Computed values

## YPdZnIn in F-43m
DFT (r2SCAN) results
ε1 at 633 nm: -13
imaginary part of the relative permittivity at 633 nm: 15

## SrIrGe2 in Cmcm
DFT (r2SCAN) results
ε1 at 633 nm: -2.6
imaginary part of the relative permittivity at 633 nm: 14

## La3Ir2O in C2/c
DFT (r2SCAN) results
ε1 at 633 nm: 4.7
imaginary part of the relative permittivity at 633 nm: 14

## ordered MgIn0.75Al0.25 in P4/mmm
DFT (r2SCAN) results
ε1 at 633 nm: -19
imaginary part of the relative permittivity at 633 nm: 26

## MgPdZnGa2 in P21/m
DFT (r2SCAN) results
ε1 at 633 nm: -6.0
imaginary part of the relative permittivity at 633 nm: 32

## Sc3Rh4Al in R-3m
DFT (r2SCAN) results
ε1 at 633 nm: -3.9
imaginary part of the relative permittivity at 633 nm: 12

## ErRhSn in P-62m
DFT (r2SCAN) results
ε1 at 633 nm: 9.4
imaginary part of the relative permittivity at 633 nm: 14

## HfPdIn5 in P4/mmm
DFT (r2SCAN) results
ε1 at 633 nm: -3.6
imaginary part of the relative permittivity at 633 nm: 25

## ScPd2Al in P6_3/mmc
DFT (r2SCAN) results
ε1 at 633 nm: -1.8
imaginary part of the relative permittivity at 633 nm: 7.2

## Mn2CrAl in Fm-3m
DFT (r2SCAN) results
ε1 at 633 nm: 1.9
imaginary part of the relative permittivity at 633 nm: 11

## ZrRh2IrB in P4/mmm
DFT (r2SCAN) results
ε1 at 633 nm: 13
imaginary part of the relative permittivity at 633 nm: 13

## LaCu4Al2 in I4/mmm
DFT (r2SCAN) results
ε1 at 633 nm: -0.53
imaginary part of the relative permittivity at 633 nm: 22

## Ca3Pd4Sn2 in C2/m
DFT (r2SCAN) results
ε1 at 633 nm: -6.2
imaginary part of the relative permittivity at 633 nm: 9.0

## Y4NiPd3 in Pmm2
DFT (r2SCAN) results
ε1 at 633 nm: -1.8
imaginary part of the relative permittivity at 633 nm: 16

## Cd3In in Pm-3m
DFT (r2SCAN) results
ε1 at 633 nm: -36
imaginary part of the relative permittivity at 633 nm: 12

## LaAu4In5 in C2/m
DFT (r2SCAN) results
ε1 at 633 nm: -11
imaginary part of the relative permittivity at 633 nm: 20

## TiAgB in R-3m
DFT (r2SCAN) results
ε1 at 633 nm: -9.4
imaginary part of the relative permittivity at 633 nm: 14

## La2HfIr4Ge3 in P-4m2
DFT (r2SCAN) results
ε1 at 633 nm: 8.4
imaginary part of the relative permittivity at 633 nm: 14

## ScTi2NiCu2Al3 in Amm2
DFT (r2SCAN) results
ε1 at 633 nm: -2.0
imaginary part of the relative permittivity at 633 nm: 21

## Ca3Pd3Tl2Pb in Amm2
DFT (r2SCAN) results
ε1 at 633 nm: -9.5
imaginary part of the relative permittivity at 633 nm: 16

## SrAu4Ge3 in P4/mmm
DFT (r2SCAN) results
ε1 at 633 nm: -0.62
imaginary part of the relative permittivity at 633 nm: 16

## RhAg4Zn5 in P4/mmm
DFT (r2SCAN) results
ε1 at 633 nm: -15
imaginary part of the relative permittivity at 633 nm: 8.4

## VFe5Al4 in P4/mmm
DFT (r2SCAN) results
ε1 at 633 nm: 5.7
imaginary part of the relative permittivity at 633 nm: 24

## CoZn4 in I4/m
DFT (r2SCAN) results
ε1 at 633 nm: -0.69
imaginary part of the relative permittivity at 633 nm: 31